ordered Hf0.5Ti1.5N (Amm2)
functional: r²SCAN
states at the Fermi level per eV per atom of its element (Hf 5d): 0.42
states at the Fermi level per eV per atom of its element (Ti 3d): 0.67
states at the Fermi level per eV per atom of its element (N 2p): 0.063

strontium niobium oxide (Sr4Nb5O15) (C2/m)
functional: r²SCAN
states at the Fermi level per eV per atom of its element (Sr 4d): 0.031
states at the Fermi level per eV per atom of its element (Nb 4d): 0.87
states at the Fermi level per eV per atom of its element (O 2p): 0.041